First-principles data

With r2SCAN meta-GGA, we obtain for intermetallic Y$_{3}$CoRh (P2$_{1}$/m) a second-order elastic constant C$_{11}$ of 95.8 GPa, a second-order elastic constant C$_{12}$ of 62.9 GPa, a second-order elastic constant C$_{13}$ of 53.1 GPa, a second-order elastic constant C$_{22}$ of 112 GPa, a second-order elastic constant C$_{23}$ of 59.1 GPa and a second-order elastic constant C$_{33}$ of 71.0 GPa. Calculations on intermetallic Sc$_{4}$PdCu$_{2}$Zn (R$\bar{3}$m) with r2SCAN meta-GGA yield a second-order elastic constant C$_{11}$ of 163 GPa, a second-order elastic constant C$_{12}$ of 69.2 GPa, a second-order elastic constant C$_{13}$ of 60.0 GPa, a second-order elastic constant C$_{33}$ of 172 GPa, a second-order elastic constant C$_{44}$ of 40.5 GPa and a second-order elastic constant C$_{14}$ of -9.8 GPa. With r2SCAN meta-GGA, we obtain for Sr$_{3}$Cu$_{2}$IrO$_{9}$ (strontium copper iridium oxide) (P$\bar{3}$m1) a second-order elastic constant C$_{11}$ of 258 GPa, a second-order elastic constant C$_{12}$ of 104 GPa, a second-order elastic constant C$_{13}$ of 94.8 GPa, a second-order elastic constant C$_{33}$ of 251 GPa, a second-order elastic constant C$_{44}$ of 66.6 GPa and a second-order elastic constant C$_{14}$ of 10.8 GPa. With r2SCAN meta-GGA, we obtain for CaPtTeO6 (P-31c) a second-order elastic constant C$_{11}$ of 260 GPa, a second-order elastic constant C$_{12}$ of 125 GPa, a second-order elastic constant C$_{13}$ of 67.4 GPa, a second-order elastic constant C$_{33}$ of 115 GPa, a second-order elastic constant C$_{44}$ of 50.3 GPa and a second-order elastic constant C$_{15}$ of 8.6 GPa. Calculations on TlPuH2Br8 (P-1) with r2SCAN+rVV10 yield a second-order elastic constant C$_{11}$ of 16.3 GPa, a second-order elastic constant C$_{12}$ of 6.2 GPa, a second-order elastic constant C$_{13}$ of 7.7 GPa, a second-order elastic constant C$_{22}$ of 18.5 GPa, a second-order elastic constant C$_{23}$ of 7.6 GPa and a second-order elastic constant C$_{33}$ of 24.1 GPa. With r2SCAN meta-GGA, we obtain for intermetallic Mg$_{3}$In$_{2}$Sn$_{6}$ (P$\bar{1}$) a second-order elastic constant C$_{45}$ of 0.6 GPa, a second-order elastic constant C$_{46}$ of 0.5 GPa and a second-order elastic constant C$_{56}$ of 2.0 GPa. Calculations on β-copper divanadate (C2/c) with r2SCAN meta-GGA yield a second-order elastic constant C$_{44}$ of 59.3 GPa, a second-order elastic constant C$_{55}$ of 37.7 GPa, a second-order elastic constant C$_{66}$ of 17.6 GPa, a second-order elastic constant C$_{15}$ of -4.1 GPa, a second-order elastic constant C$_{25}$ of -12.9 GPa and a second-order elastic constant C$_{35}$ of -40.8 GPa. With r2SCAN meta-GGA, we obtain for MgIr$_{2}$Si (magnesium iridium silicide) (Cmcm) a second-order elastic constant C$_{11}$ of 310 GPa, a second-order elastic constant C$_{12}$ of 98.4 GPa, a second-order elastic constant C$_{13}$ of 156 GPa, a second-order elastic constant C$_{22}$ of 280 GPa, a second-order elastic constant C$_{23}$ of 185 GPa and a second-order elastic constant C$_{33}$ of 349 GPa. With r2SCAN+rVV10, we obtain for C$_{10}$H$_{9}$BrCuNS (P$\bar{1}$) a second-order elastic constant C$_{24}$ of 4.7 GPa, a second-order elastic constant C$_{25}$ of 1.3 GPa, a second-order elastic constant C$_{26}$ of 0.7 GPa, a second-order elastic constant C$_{34}$ of 6.0 GPa, a second-order elastic constant C$_{35}$ of 2.9 GPa and a second-order elastic constant C$_{36}$ of 0.9 GPa. Calculations on CsC$_{4}$O$_{3}$N$_{2}$H$_{4}$I (P$\bar{1}$) with r2SCAN meta-GGA yield a second-order elastic constant C$_{44}$ of 10.5 GPa, a second-order elastic constant C$_{55}$ of 3.0 GPa, a second-order elastic constant C$_{66}$ of 4.2 GPa, a second-order elastic constant C$_{14}$ of -0.1 GPa, a second-order elastic constant C$_{15}$ of -0.8 GPa and a second-order elastic constant C$_{16}$ of 1.2 GPa. With r2SCAN+rVV10, we obtain for niobium oxide trifluoride (Aem2) a second-order elastic constant C$_{11}$ of 169 GPa, a second-order elastic constant C$_{12}$ of 13.2 GPa, a second-order elastic constant C$_{13}$ of 99.8 GPa, a second-order elastic constant C$_{22}$ of 43.5 GPa, a second-order elastic constant C$_{23}$ of 11.5 GPa and a second-order elastic constant C$_{33}$ of 179 GPa. Calculations on Ag$_{2}$GaSe$_{2}$S (Cc) with r2SCAN meta-GGA yield a second-order elastic constant C$_{46}$ of -4.4 GPa.